Calculated properties

formula, space group, theory, phonon-limited electron mean free path at 300 K [nm], phonon-limited electrical resistivity at 300 K [micro-ohm cm]
FeIr5, Cmmm, "phonons alone in PBEsol, with the spins held in order, at 300 K", 5.2, 18.10